[r2SCAN+rVV10] CoNb2Se4S2 [C2/m]: electrons per atom (filled shells, Co 3d) = 7.7, band centre from the Fermi level (filled shells, Co 3d) = -1.98 eV, electrons per atom (filled shells, Nb 4d) = 4.0, electrons per atom (filled shells, Se 4p) = 4.3, band centre from the Fermi level (filled shells, Se 4p) = -2.97 eV, electrons per atom (filled shells, S 3p) = 4.4
[r2SCAN meta-GGA] intermetallic Sc2MgFe [P4/mmm]: electrons per atom (filled shells, Sc 3d) = 2.0, band centre from the Fermi level (filled shells, Sc 3d) = -1.32 eV, electrons per atom (filled shells, Fe 3d) = 6.9, band centre from the Fermi level (filled shells, Fe 3d) = -1.80 eV
[r2SCAN meta-GGA] cesium mercury hydride Cs3HgH5 [I4/mcm]: electrons per atom (filled shells, Cs 5p) = 6.0, band centre from the valence band top (filled shells, Cs 5p) = -8.58 eV, electrons per atom (filled shells, Hg 5d) = 9.9, band centre from the valence band top (filled shells, Hg 5d) = -6.51 eV, electrons per atom (filled shells, H 1s) = 1.6, band centre from the valence band top (filled shells, H 1s) = -1.97 eV
[r2SCAN meta-GGA] Pt2ZnGa3 [Pmc21]: electrons per atom (filled shells, Pt 5d) = 9.0, band centre from the Fermi level (filled shells, Pt 5d) = -4.23 eV, electrons per atom (filled shells, Zn 3d) = 10, band centre from the Fermi level (filled shells, Zn 3d) = -7.76 eV, electrons per atom (filled shells, Ga 4s) = 1.1, band centre from the Fermi level (filled shells, Ga 4s) = -7.28 eV
[r2SCAN meta-GGA] intermetallic MgInSn2 [P4/mmm]: electrons per atom (filled shells, In 5s) = 1.4, band centre from the Fermi level (filled shells, In 5s) = -4.90 eV, electrons per atom (filled shells, In 5p) = 2.0, band centre from the Fermi level (filled shells, In 5p) = -4.05 eV, electrons per atom (filled shells, Sn 5s) = 1.7, band centre from the Fermi level (filled shells, Sn 5s) = -6.73 eV
[r2SCAN meta-GGA] LaY3Ru [Cm]: electrons per atom (filled shells, La 5d) = 2.4, band centre from the Fermi level (filled shells, La 5d) = -1.49 eV, electrons per atom (filled shells, La 4f) = 0.2, band centre from the Fermi level (filled shells, La 4f) = -1.30 eV, electrons per atom (filled shells, Y 4d) = 1.9, band centre from the Fermi level (filled shells, Y 4d) = -1.34 eV
[r2SCAN meta-GGA] La2N2Se [C2/c]: electrons per atom (filled shells, La 5d) = 1.6, band centre from the valence band top (filled shells, La 5d) = -3.44 eV, electrons per atom (filled shells, La 4f) = 0.3, band centre from the valence band top (filled shells, La 4f) = -2.16 eV, electrons per atom (filled shells, N 2p) = 3.5, band centre from the valence band top (filled shells, N 2p) = -4.48 eV
[r2SCAN meta-GGA] EuCuOSe [P4/nmm]: electrons per atom (filled shells, O 2p) = 4.8, band centre from the Fermi level (filled shells, O 2p) = -3.06 eV, electrons per atom (filled shells, Se 4p) = 4.8, band centre from the Fermi level (filled shells, Se 4p) = -3.39 eV
[r2SCAN meta-GGA] Ca6N3HBr2 [P-3m1]: electrons per atom (filled shells, N 2p) = 4.9, band centre from the valence band top (filled shells, N 2p) = -0.38 eV, electrons per atom (filled shells, H 1s) = 1.6, band centre from the valence band top (filled shells, H 1s) = -3.00 eV, electrons per atom (filled shells, Br 4p) = 5.7, band centre from the valence band top (filled shells, Br 4p) = -3.91 eV
[r2SCAN meta-GGA] intermetallic AgAuSn6 [R-3]: electrons per atom (filled shells, Ag 4d) = 9.7, band centre from the Fermi level (filled shells, Ag 4d) = -5.33 eV, electrons per atom (filled shells, Au 5d) = 9.6, band centre from the Fermi level (filled shells, Au 5d) = -5.09 eV, electrons per atom (filled shells, Sn 5s) = 1.6, band centre from the Fermi level (filled shells, Sn 5s) = -6.82 eV
[r2SCAN meta-GGA] Cs3Cr2O8H [C2/c]: electrons per atom (filled shells, Cs 5p) = 5.9, band centre from the valence band top (filled shells, Cs 5p) = -5.67 eV, electrons per atom (filled shells, Cr 3d) = 3.9, band centre from the valence band top (filled shells, Cr 3d) = -3.08 eV, electrons per atom (filled shells, O 2p) = 4.8, band centre from the valence band top (filled shells, O 2p) = -1.63 eV
[r2SCAN meta-GGA] Ca2AlTiSi2O9F [P-1]: electrons per atom (filled shells, O 2p) = 5.2, band centre from the valence band top (filled shells, O 2p) = -2.22 eV, electrons per atom (filled shells, F 2p) = 5.7, band centre from the valence band top (filled shells, F 2p) = -5.18 eV
[r2SCAN meta-GGA] Sc2GaSi [P21/m]: electrons per atom (filled shells, Sc 3d) = 1.8, band centre from the Fermi level (filled shells, Sc 3d) = -1.59 eV, electrons per atom (filled shells, Ga 4s) = 1.2, band centre from the Fermi level (filled shells, Ga 4s) = -6.60 eV, electrons per atom (filled shells, Ga 4p) = 2.6, band centre from the Fermi level (filled shells, Ga 4p) = -2.57 eV
[r2SCAN+rVV10] intermetallic YBi2 [Pnma]: electrons per atom (filled shells, Y 4d) = 2.1, electrons per atom (filled shells, Bi 6s) = 1.7, band centre from the Fermi level (filled shells, Bi 6s) = -10.72 eV, electrons per atom (filled shells, Bi 6p) = 3.4, band centre from the Fermi level (filled shells, Bi 6p) = -2.39 eV
[r2SCAN meta-GGA] TiGaSb [P4/nmm]: electrons per atom (filled shells, Sb 5s) = 1.6, band centre from the Fermi level (filled shells, Sb 5s) = -9.32 eV, electrons per atom (filled shells, Sb 5p) = 3.5, band centre from the Fermi level (filled shells, Sb 5p) = -2.87 eV
[r2SCAN meta-GGA] lutetium bismuth oxide LuBiO4 [P2/c]: electrons per atom (filled shells, Lu 5d) = 1.1, band centre from the valence band top (filled shells, Lu 5d) = -2.64 eV, electrons per atom (filled shells, Lu 4f) = 14, band centre from the valence band top (filled shells, Lu 4f) = -1.62 eV, electrons per atom (filled shells, Bi 6s) = 1.0, band centre from the valence band top (filled shells, Bi 6s) = -8.59 eV